DFT results

| crystal | space group | functional | scandium site moment [μ_B] | cobalt site moment [μ_B] | nickel site moment [μ_B] |
|---|---|---|---|---|---|
| ScCoNi | Imma | r2SCAN | -0.26 | 1.43 | 0.24 |